Computed values

Q: What does r2SCAN + SOC give for holes in SrSb2O4 (C2/m, no. 12)?
A: The Seebeck coefficient at 300 K and a carrier concentration of 1e+18 cm⁻³ is 598 μV/K, the Seebeck coefficient at 300 K and a carrier concentration of 1e+19 cm⁻³ is 400 μV/K, the Seebeck coefficient at 300 K and a carrier concentration of 1e+20 cm⁻³ is 207 μV/K and the Seebeck coefficient at 300 K and a carrier concentration of 1e+21 cm⁻³ is 72 μV/K.

Q: What does r2SCAN + SOC give for conduction electrons in LaMg3Bi3 (R-3, no. 148) (remark: The undoped crystal's own electrons and holes change the coefficient by 10 μV/K or more up to 10¹⁹ per cm³ at 600 K and up to 10¹⁹ at 900 K, and the second set's often at heavier doping and lower temperature too. Those values, of which some even have their sign reversed, hang on the gap, and on giving electrons and holes the same relaxation time. r2SCAN usually makes a gap too narrow. HSE06 gives these bands a gap of 0.48 eV)?
A: The Seebeck coefficient at 300 K and a carrier concentration of 1e+18 cm⁻³ is -633 μV/K, the Seebeck coefficient at 300 K and a carrier concentration of 1e+19 cm⁻³ is -435 μV/K, the Seebeck coefficient at 300 K and a carrier concentration of 1e+20 cm⁻³ is -239 μV/K and the Seebeck coefficient at 300 K and a carrier concentration of 1e+21 cm⁻³ is -57 μV/K.